Simulation summary

Co3(BO3)2 (space group Pnnm), (011) surface, ending in O over CoO by r2SCAN+U → surface energy γ 0.66 J/m2
terbium(III) nitride (TbN) (space group Fm-3m, #225), (100) face, TbN termination above TbN by r²SCAN → surface energy γ 1.11 J/m2
hafnium titanium germanide HfTiGe (space group I4/mmm, #139), (001) face, 14.7-Å-thick slab by LDA (remark: doubtful: it includes the strain energy of another functional's geometry) → surface energy γ 1.94 J/m2
CdZnSb4 (space group P212121), (001) surface by r²SCAN → surface energy γ 0.29 J/m2
tungsten manganese carbide W₃Mn₂₀C₆ (space group R-3m, #166), (0001) face by r²SCAN → surface energy γ 1.72 J/m2
(20-21) intermetallic FeNi₃ surface (space group P6₃/mmc, #194) by r²SCAN → surface energy γ 2.48 J/m2
(001) intermetallic Ag₂ZnSn surface (space group P4/mmm, #123) by r2SCAN+rVV10 → surface energy γ 0.51 J/m2
Mg4CdTe5 (space group P3m1), (11-20) surface, ending in Mg4CdTe5 over Mg4CdTe5 by r2SCAN+rVV10 → surface energy γ 0.42 J/m2
hafnium tantalum nitride HfTa₃N₆ (space group P2₁/m, #11), (101) face by r²SCAN → surface energy γ 1.98 J/m2
copper cadmium tin telluride Cu₂CdSnTe₄ (space group I-4, #82), (123) face by r²SCAN → surface energy γ 0.38 J/m2
NaLa2BiSe2 (space group P-3m1), (01-14) surface by r2SCAN+rVV10 → surface energy γ 0.53 J/m2
cesium indium vanadium oxide Cs₃InV₂O₈ (space group P-3m1, #164), (0001) face by r²SCAN (remark: may be polar) → surface energy γ 0.64 J/m2
(112) Al₂SeS₂ surface (space group I4₁md, #109) by r²SCAN → surface energy γ 0.66 J/m2
Cd4SeS3 (space group Pmn21), (010) surface by r2SCAN+rVV10 → surface energy γ 0.50 J/m2
HgIn4Se3 (space group Pmn21), (001) surface by r²SCAN → surface energy γ 0.26 J/m2
titanium nickel germanide TiNiGe (space group Pnma, #62), (013) face, spin polarization neglected by r²SCAN → surface energy γ 2.08 J/m2
gadolinium scandium oxide Gd₃ScO (space group Pm-3m, #221), (110) face, a half layer of GdScO termination above 2 Gd by r²SCAN → surface energy γ 1.14 J/m2
lead indium aluminum oxide Pb₈In₁₅AlO₄₀ (space group Cm, #8), (100) face by r²SCAN → surface energy γ 0.94 J/m2
Ba3Hf2O7 (space group I4/mmm), (112) surface, ending in Ba (out of BaO) over O (out of BaO) and 2 O by r²SCAN → surface energy γ 1.48 J/m2
(140) InGeTe₂ surface (space group P2₁/c, #14) by r2SCAN+rVV10 (remark: perhaps lowered by a distortion) → surface energy γ 0.27 J/m2
(110) monoclinic V₆C₅ surface (space group C2/m, #12), 12.5-Å-thick slab by r²SCAN → surface energy γ 3.06 J/m2
(131) Nb₃B₃C surface (space group Cmcm, #63) by r2SCAN+rVV10 → surface energy γ 2.63 J/m2
(010) SnPb₄Se₄Te surface (space group Cm, #8), 4.3-Å-thick slab by PBEsol → surface energy γ 0.27 J/m2
Pt2In3 (space group P-3m1), (10-10) surface, 11.8 Å film by r²SCAN → surface energy γ 1.28 J/m2